At the r2SCAN+rVV10 level, cubic Si(100) covered by rhombohedral MoS2(0001) shows an ideal work of separation of 0.656 J/m2, a shortest interatomic distance across the interface of 2.33 Å and a potential step due to the interface dipole of 0.400 eV.
At the SCAN+rVV10 level, GaAlN2 (space group R-3m) (uniaxial strain ε = +0.75% along [0001]) shows a V/N of 8.8 Å³ per atom.
At the r2SCAN level, Pr2NCl3 (space group Ibam) shows a ΔHf of -2.41 eV/atom.
At the r2SCAN level, PrTa3O9 (space group P2_1/m) shows a Pugh's ratio B/G of 1.57, a compressional wave velocity of 5.74 km s⁻¹, a sound velocity vT (shear mode) of 3.37 km s⁻¹, a mean sound velocity vm of 3.74 km s⁻¹, a θD of 473 K and a κ_min of 1.3 W m⁻¹ K⁻¹.
At the r2SCAN+rVV10 level, SnSe(010) [Cmcm] covered by cubic Pt(100) shows a shortest interatomic distance across the interface of 2.51 Å and a potential step due to the interface dipole of 1.76 eV.
At the HSE06 level, VZn5Ag2 (space group I4/mmm) shows a total magnetic moment per atom of 0.19 μB per atom.
According to r2SCAN, RhAg2Zn5 (space group I4/mmm) has a ΔHf of -0.19 eV/atom.
At the r2SCAN level, Rh2PdPt3 (space group P4/mmm) shows a single-crystal elastic constant C11 of 399 GPa, a single-crystal elastic constant C12 of 153 GPa, a single-crystal elastic constant C13 of 198 GPa, a single-crystal elastic constant C33 of 322 GPa, a single-crystal elastic constant C44 of 112 GPa and a single-crystal elastic constant C66 of 74.2 GPa.